DFT results

r2SCAN+U run on NiPtIrO₆ (P3̄1c, trigonal) finished: unscreened plasma frequency = 0.73 eV, RMS Fermi velocity = 1.43 ×10⁵ m/s, ρ·λ = 138 ×10⁻¹⁶ Ω m², ωp,min = 0.64 eV, maximum plasma frequency = 0.78 eV, product of bulk resistivity and mean free path (ρ0λ) along the optimal axis = 126 ×10⁻¹⁶ Ω m²
r2SCAN+U run on Ca₅V₃O₁₂ (Pnma, orthorhombic) finished: saturation magnetic polarisation Js = 0.041 T
HSE06 run on SrIn₂Se₄ (Fddd, orthorhombic), Se antisite on the In site (Se(In)), Wyckoff site 32h, x = 0.09, y = 0.0, z = 0.95 finished: (+3/+2) CTL above the VBM = 0.26 eV, (+3/+2) CTL below the CBM = 2.29 eV, (+2/+1) CTL above the VBM = 0.28 eV, (+2/+1) CTL below the CBM = 2.27 eV, (+1/0) CTL above the VBM = 1.08 eV, (+1/0) CTL below the CBM = 1.47 eV
r²SCAN run on SrRu₂Ga₅ (Immm, orthorhombic) finished: unscreened plasma frequency = 3.88 eV, RMS Fermi velocity = 4.59 ×10⁵ m/s, ρ·λ = 16.6 ×10⁻¹⁶ Ω m², ωp,min = 3.02 eV, maximum plasma frequency = 4.82 eV, product of bulk resistivity and mean free path (ρ0λ) along the optimal axis = 10.9 ×10⁻¹⁶ Ω m²
r2SCAN+U run on NaLiMn(CO3)(PO4) (P21) finished: distance to the convex hull = 12 meV per atom, mass density = 2.78 g/cm³
HSE06 run on chalcopyrite copper aluminium diselenide, Se antisite on the Al site (Se(Al)) finished: (+1/0) CTL above the VBM = 0.37 eV, (+1/0) CTL below the CBM = 1.91 eV, (0/-1) CTL above the VBM = 0.94 eV, (0/-1) CTL below the CBM = 1.34 eV, (-1/-2) CTL above the VBM = 1.72 eV, (-1/-2) CTL below the CBM = 0.56 eV
PBEsol run on MoCo3 (R-3m) finished: calculated energy gap = 0.00 eV
PET-OMat-S (machine-learned potential) run on MoTiCSi (R3m), at 3 GPa finished: V/N = 12.8 Å3/atom